First-principles data

PmZnSbO (P4/nmm) by hybrid DFT (HSE06) (remark: 4f levels left out) => theoretical smallest valence-to-conduction band separation at the same k-point 0.90 eV, theoretical band gap including spin-orbit coupling 0.67 eV, theoretical smallest same-k valence-to-conduction gap with SOC 0.69 eV
SrLa5Mg6 (Immm) by DFT (r2SCAN) => E_form -0.1 eV per atom
K₂CuMnS₄ (Fddd) by DFT (r2SCAN) => closest Mn–S contact distance 2.13 Å, closest Cu–S contact distance 2.28 Å, closest K–S contact distance 3.30 Å
Mg₂FeIr₅B₂ (P4/mbm) by DFT (r2SCAN) => K_0 239 GPa
AgHg₃As₂Cl₃ (C2/c) by r2SCAN+rVV10 => electron occupation of the 4d subshell per silver atom 9.9, Ag 4d-band center vs. VBM (occupied states) -1.84 eV, electron occupation of the 5d subshell per mercury atom 9.9, Hg 5d-band center vs. VBM (occupied states) -6.13 eV, electron occupation of the 4s subshell per arsenic atom 1.7, As 4s-band center vs. VBM (occupied states) -10.87 eV
Hg₂TeS (P-4m2) by hybrid DFT (HSE06) => theoretical band gap including spin-orbit coupling 0.00 eV
Fe₇Pd₄Ga (P-3m1) by DFT (r2SCAN) => ρ 9.20 g/cm^3, energy above the convex hull of competing phases 86 meV/atom, atomisation energy per atom 4.45 eV per atom, electronic DOS g(E_F) 0.73 per eV per atom
RbInSe (Cmcm) by DFT (r2SCAN) => maximum first-shell Rb–neighbour separation r_max 4.381 Å
Zn4Pb2Se4TeS (Cm) by rMS-RPBEl (remark: doubtful) => electron effective mass m* 0.47 m₀
MgSO₄·H₂O (C2/c), holes by r2SCAN+SOC (remark: The holes are so heavy that they may hop rather than move in bands, which the calculation assumes) => maximum power factor per unit relaxation time (PF/τ) at 300 K 8.7 ×10¹⁰ W/(m K² s), maximum power factor per unit relaxation time (PF/τ) at 600 K 14 ×10¹⁰ W/(m K² s), maximum power factor per unit relaxation time (PF/τ) at 900 K 16 ×10¹⁰ W/(m K² s)
Sc₂S₂O₆ClF (Pm) by DFT (PBEsol) => volume per atom 16 Å^3/atom
a-IGZO (Ga:In:Zn = 38:34:28) by r2SCAN+rVV10 (remark: a learned potential made the glass) => average Born dynamical charge of gallium 2.89 e, average Born dynamical charge of indium 3.20 e, average Born dynamical charge of oxygen -2.04 e, average Born dynamical charge of zinc 2.11 e
AgAu₅Zn₆ (Immm) by DFT (r2SCAN) => elastic tensor component C11 180 GPa, elastic tensor component C12 125 GPa, elastic tensor component C13 79.2 GPa, elastic tensor component C22 131 GPa, elastic tensor component C23 126 GPa, elastic tensor component C33 181 GPa
Fe₂CoPd₂Ni (P4mm) by MACE-MPA-0 (machine-learned potential) (remark: without LO-TO splitting) => maximum zone-center phonon frequency (no LO-TO splitting) 228 cm-1
Na₂Au₃Ga₅ (Cmc2₁) by DFT (r2SCAN) => K_0 68 GPa
UCu2Si2 (I4/mmm) by DFT (r2SCAN) => closest Cu–Si contact distance 2.38 Å, closest U–Si contact distance 3.06 Å
MgGa₂S₄ (Cmcm) by DFT (r2SCAN) => E_form -0.9 eV per atom
Nb₂MoSn (P4₂/mmc) by DFT (r2SCAN) => λ_e-ph 0.61, share of the total EPC constant due to the three lowest-frequency phonon branches 14 %, T_c 3.4 K, T_c^aniso 4.1 K, McMillan superconducting critical temperature 3.8 K, Allen–Dynes T_c 3.9 K
SrAlSi5O2N7 (P1) by DFT (r2SCAN) => electron occupation of the 2p subshell per nitrogen atom 4.6, N 2p-band center vs. VBM (occupied states) -3.34 eV
FeIn2AlO6 (R3) by r2SCAN+U => bulk-to-shear modulus ratio 2.08, longitudinal elastic wave velocity (v_l) 7.02 km/s, transverse wave speed c_T 3.80 km/s, average speed of sound 4.24 km/s, Debye temperature T_D 571 K, minimum phonon thermal conductivity 1.7 W/mK
Ba13W10O39 (R-3m) by DFT (r2SCAN) => volume per atom 14 Å^3/atom
MoRh (P4/mmm) by DFT (PBEsol) (remark: without LO-TO splitting) => maximum zone-center phonon frequency (no LO-TO splitting) 193 cm-1
Ba2ZnF6 (I4/mmm), Er on Ba's site, in the growth that favours it most by r2SCAN with HSE06 band edges => ΔH_f (E_F = E_VBM + E_g/2) -0.31 eV
Ho₂Te₄O₁₁ (C2/c), evaluated at temperature T = 600 K by DFT (r2SCAN) => lattice thermal conductivity 1.5 W/mK, k_L (no isotope scattering) 1.5 W/mK, lattice contribution to the thermal conductivity with 100 nm grains 1.3 W/mK, lattice thermal diffusivity α_L 0.57 mm²/s, C_V 2.69 MJ/(m³ K), specific-heat-weighted anharmonic phonon linewidth in percent of frequency 5.2